Computed values

crystal & space group & case & functional & remark & result \\
\hline
KN2SO2F5 & P21/m & - & hybrid DFT (HSE06) & - & clamped-ion dielectric permittivity ε(∞) 2.18; optical index n 1.48; birefringence Δn 0.155; sub-bandgap reflectance 0.037; electronic polarizability α_e 9.37 Å³ per formula unit \\
amorphous indium-antimony-tellurium-selenium (11 at.% In, 57 at.% Sb, 18 at.% Te and 14 at.% Se) & - & - & r2SCAN+rVV10 & a learned potential made the glass & mass density ρ_m 6.07 g/cm3 \\
Ba2NiAu & Amm2 & - & DFT (r2SCAN) & - & interband imaginary permittivity ε″ at 3 eV 5.7; interband imaginary permittivity ε″ at 5 eV 3.9 \\
Cu2 Ge1 Se1 Te2 & Cm, no. 8 & - & HSE12s+SOC & - & calculated band-gap energy 0.00 eV \\
Ce1 Cl8 K2 & C2/m, no. 12 & - & r2SCAN+rVV10 shifted to the HSE06 gap & - & refractive index along the b axis at 589 nm 1.68; 589 nm refractive index along an indicatrix axis inclined at 23° to a 1.69; RI at 589 nm (48° from the c axis) 1.95 \\
CH3NH3AsO2·H2O & P21, no. 4 & - & r2SCAN+rVV10 & - & H–O nearest-neighbor distance 0.99 angstrom; H–N nearest-neighbor distance 1.03 angstrom; C–H nearest-neighbor distance 1.09 angstrom; As–O nearest-neighbor distance 1.71 angstrom \\
Na3 Sc1 Te6 Y2 & C2/m, no. 12 & - & r2SCAN+rVV10 & - & ΔH_f -1.52 eV atom⁻¹ \\
CdTl2SnPo4 & I-42m & - & r2SCAN+rVV10 & - & G 13.7 GPa; modulus of elasticity 34.9 GPa; Poisson coefficient 0.28; crystallographic density D_x 8.93 g/cm3; bulk modulus −V(∂P/∂V) 25.9 GPa; universal anisotropy index A^U 0.39 \\
Ca2 Te6 Tl3 U1 & C2/m, no. 12 & - & r2SCAN+rVV10 shifted to the HSE06 gap & - & refractive index extrapolated to infinite wavelength 3.20; clamped-ion dielectric permittivity ε(∞) 10.2; n(589 nm) 3.01; birefringence in the long-wavelength limit 0.196; birefringence (λ = 589 nm) 0.533; direct absorption onset at α = 1 μm⁻¹ 1.00 eV \\
Ti4TaRh5 & P4/mmm & - & DFT (r2SCAN) & - & volume 14.9 Å³/atom \\
Br9 Cs3 Mo2 & P63/mmc, no. 194 & - & hybrid DFT (HSE06) & - & calculated minimum direct band gap 3.30 eV \\
Sc6In2O & Fm-3m & dilute Sb solute & DFT (r2SCAN) & it replaces In; with a chemical potential of -1.53 eV for the replaced atom & solution enthalpy referenced to the pure solute element -2.13 eV \\
Cd1 K1 Sb1 & P4/nmm, no. 129 & Mn replacing Cd & r2SCAN+rVV10 with HSE06 band edges & - & N_unpaired (q = 0) 5 \\
Ag2 Ba1 Ge1 In1 & Imm2, no. 44 & - & DFT (r2SCAN) & - & 5p orbital population per Ba atom (occupied states) 6.0; barycentre of the filled part of the Ba 5p band referenced to the Fermi energy -13.84 eV; 4d orbital population per Ag atom (occupied states) 9.8; barycentre of the filled part of the Ag 4d band referenced to the Fermi energy -4.99 eV; 5s orbital population per In atom (occupied states) 1.4; barycentre of the filled part of the In 5s band referenced to the Fermi energy -5.45 eV \\
Ni1 Sn8 Sr2 & P4/mmm, no. 123 & - & DFT (r2SCAN) & - & DOS at the Fermi level 0.39 per eV per atom \\
FeO & C2/m & - & r2SCAN+U & - & m*_DOS (electrons) 0.35 m_e; effective density of states at the conduction band edge at 300 K 5.3e+18 per cm³; energy distance to the next-lowest conduction band with the same spin orientation 1.24 eV; m_h 7.3 m_e; DOS effective mass m*_DOS (holes) 20 m_e; 300 K effective density of valence-band states N_V 2.3e+21 per cm³ \\